According to r2SCAN+rVV10, Rb3NiO2 (space group P42/mnm) has a cell volume of 280.4 Å³ and a number of atoms in the cell of 12.
At the MACE-MPA-0 (machine-learned potential) level, Cu2Al3 (space group R-3m) shows a cell volume (hexagonal axes) of 214.1 Å³ and a number of formula units Z of 3.
At the r2SCAN level, BaSr2Bi2 (space group P-3m1) shows a cell volume of 224.1 Å³ and a number of formula units Z of 1.
According to GFN1-xTB (tight binding), In4NPAs2 (space group R3m) has a cell volume (hexagonal axes, 24 atoms) of 587.2 Å³.